Q: What does r2SCAN give for SrLa2RhO6 (P21/c)?
A: The electrons per atom (filled shells, La 5d) is 1.2, the band centre from the valence band top (filled shells, La 5d) is -3.37 eV, the electrons per atom (filled shells, La 4f) is 0.2, the band centre from the valence band top (filled shells, La 4f) is -2.49 eV, the electrons per atom (filled shells, Rh 4d) is 6.9 and the band centre from the valence band top (filled shells, Rh 4d) is -3.28 eV.

Task: estimate the r2SCAN+SOC result for the (10-10) surface plane of Ca3ZnAl3Ge2 (#189) (18.1-Å-thick slab).
Answer: density of states within about 0.2 eV of the Fermi level 0.314 states/eV per atom

Q: What does r2SCAN give for CoIn3 (#136)?
A: The states at the Fermi level per eV per atom of its element (Co 3d) is 0.47, the states at the Fermi level per eV per atom of its element (In 5s) is 0.024 and the states at the Fermi level per eV per atom of its element (In 5p) is 0.12.

Task: estimate the r2SCAN result for Sr3Mg4Ga4 (#71).
Answer: mean Bader charge (Sr) 1.30 e, mean Bader charge (Mg) 1.28 e and mean Bader charge (Ga) -2.25 e

Task: estimate the r2SCAN+rVV10 shifted to the HSE06 gap result for GaCl (C2/m).
Answer: theoretical onset above band gap 0.07 eV, onset of direct absorption at 10 per μm 1.45 eV and efficiency of an ideal solar cell 0.5 μm thick by direct absorption 31.1 %

Q: What does LDA give for Mn2Cl2BrI (Cm) (spins up-up-down)?
A: The net magnetic moment is 0.56 μB/atom.

Task: estimate the r2SCAN result for BaLaGaO4 (#19) (T = 300 K).
Answer: median free path (heat carriers) 26 nm, median speed (heat carriers) 2.4 km/s and median lifetime (heat carriers) 8.7 ps

Task: estimate the r2SCAN+U result for ZnCoF4 (#14).
Answer: elastic constant (C44) 53.8 GPa, elastic constant (C55) 37.1 GPa, elastic constant (C66) 72.1 GPa, elastic constant (C15) 18.3 GPa, elastic constant (C25) -5.5 GPa and elastic constant (C35) 17.0 GPa

Q: What does r2SCAN give for Mn2Ni2H (#64)?
A: The largest atomic moment is 3.37 μB, the magnetisation is 0.00 T, the size of the spin polarisation at Fermi level is 0.00 % and the lead of parallel spins over the best other order is -8 meV per magnetic atom.

Q: What does r2SCAN give for YPd4In2Ga (#166)?
A: The mean Bader charge (Y) is 1.74 e, the mean Bader charge (Pd) is -0.76 e, the mean Bader charge (In) is 0.39 e and the mean Bader charge (Ga) is 0.53 e.

Task: estimate the HSE06 result for the (100) surface of FeIrPt6 (I4/mmm) (3.9 Å film).
Answer: net magnetic moment 0.58 μB/atom

Q: What does r2SCAN give for AgMnCrS4 (#74) (T = 300 K) (remark: metallic, and in good metals electrons carry most of the heat; the lattice part leaves out scattering by electrons, so may be too high)?
A: The lattice thermal conductivity is 5.7 W/(m K), the isotopically pure lattice thermal conductivity is 5.7 W/(m K), the lattice thermal conductivity in 100 nm grains is 3.5 W/(m K), the lattice thermal diffusivity is 2.8 mm²/s, the isochoric heat capacity is 1.99 MJ/(m³ K) and the heat capacity weighted anharmonic linewidth percent of frequency is 1.1.

Q: What does r2SCAN+rVV10 give for Rb3Bi3UTe8 (#166)?
A: The electrons per atom (filled shells, U 5f) is 2.9, the band centre from the valence band top (filled shells, U 5f) is -0.43 eV, the electrons per atom (filled shells, Te 5s) is 1.8, the band centre from the valence band top (filled shells, Te 5s) is -10.21 eV, the electrons per atom (filled shells, Te 5p) is 4.6 and the band centre from the valence band top (filled shells, Te 5p) is -1.69 eV.

Q: What does r2SCAN give for Pd8GeAs2 (#12)?
A: The shear modulus is 30.0 GPa, the Young's modulus is 84.7 GPa, the Poisson ratio is 0.41, the density is 10.6 g/cm³, the hydrostatic bulk modulus is 157 GPa and the universal anisotropy index is 0.92.

Q: What does r2SCAN give for AgRhS2 (#11)?
A: The mean on site force constant (Ag) is 79 N/m, the mean on site force constant (Rh) is 295 N/m and the mean on site force constant (S) is 195 N/m.

Task: estimate the r2SCAN+rVV10 result for an orthorhombic Sb2S3 (101)/tetragonal Bi2OS2 (001) stack.
Answer: work of separation 0.291 J/m², shortest distance across 3.22 Å and interface dipole 0.00148 eV